## tetragonal B2 Nb1 W1(1 1 2) (I4₁md)
r2SCAN meta-GGA results
surface energy per unit area: 2.9 J/m^2

## HfZr2NbN4 (R-3m), (11-20) surface, 8.0 Å film
HSE06 hybrid DFT results
remark: doubtful: it includes the strain energy of another functional's geometry
surface energy per unit area: 2.8 J/m^2

## tetragonal Mg1 Sr2 Zn1(1 1 0) (P4/mmm), 8.2 Å thick film
rMS-RPBEl results
remark: doubtful: it includes the strain energy of another functional's geometry
surface energy per unit area: 0.5 J/m^2

## pyrite-type magnesium ditelluride(2 1 0), half a layer of Te termination above half a layer of Mg, half a layer of Te and Te
r2SCAN+rVV10 results
surface energy per unit area: 0.6 J/m^2

## monoclinic As2 B5 O26 P4 Pt1 V1(0 0 1) (P2)
r2SCAN meta-GGA results
remark: may be polar
surface energy per unit area: 0.8 J/m^2

## ZnInAsSe (R3m), (10-14) surface
r2SCAN meta-GGA results
surface energy per unit area: 0.6 J/m^2

## hexagonal La1 Mg2(0001) (P6₃/mmc), half a layer of Mg termination above La
r2SCAN meta-GGA results
surface energy per unit area: 0.9 J/m^2

## Ni6Ge2Si (P-62m), (10-10) surface, 11.1 Å film
r2SCAN meta-GGA results
remark: doubtful: it includes the strain energy of another functional's geometry
surface energy per unit area: 1.9 J/m^2

## rhombohedral Sb2 Sn1 Te1 Zn2(01-12) (R3m)
r2SCAN+rVV10 results
surface energy per unit area: 0.5 J/m^2

## chalcopyrite LISe(2 1 1)
r2SCAN meta-GGA results
surface energy per unit area: 0.6 J/m^2

## monoclinic Ge1 Ni1 Sc2 Si1(0 0 1) (C2/m), Sc termination above Ge
r2SCAN meta-GGA results
surface energy per unit area: 1.3 J/m^2

## tetragonal Al2 Ge1 Sb4 Zn1(1 1 0) (I-42m)
r2SCAN meta-GGA results
surface energy per unit area: 0.6 J/m^2